crystal & symmetry & theory & result \\
\hline
In$_{3}$Al$_{5}$P$_{3}$As$_{2}$Sb$_{3}$ & Pm & PET-OMAD-S (machine-learned potential) & cell volume V 413.7 Å³; number of atoms in the cell 16 \\
InSH & P$\bar{6}$m2 & PBEsol & cell volume V (Z = 1) 42.82 Å³ \\
CsCaBr$_{3}$ (cesium calcium tribromide) & Cmcm & PET-MAD-S 1.6+D3(BJ) (machine-learned potential) & cell volume V (Z = 4) 701.4 Å³ \\
AuWTa$_{2}$ & P4/nmm & r2SCAN & cell volume V (Z = 2) 137.2 Å³; volume per atom 17.15 Å³ \\
In$_{4}$Ca$_{3}$O$_{9}$ & R32 & r2SCAN & cell volume V (hexagonal axes, Z = 3) 667.3 Å³; volume per atom 13.90 Å³ \\
GaIn$_{2}$Mg$_{3}$ & Cmmm & SevenNet-l3i5 (machine-learned potential) & cell volume V (Z = 4) 533.0 Å³ \\
Mn$_{5}$Y$_{6}$CaO$_{18}$ & P2$_{1}$ & r2SCAN+U & cell volume V (60 atoms) 694.8 Å³ \\
NiCo$_{2}$Si$_{6}$ & Cmcm & PET-OMAD-S (machine-learned potential) & cell volume V 453.1 Å³; number of atoms in the cell 36 \\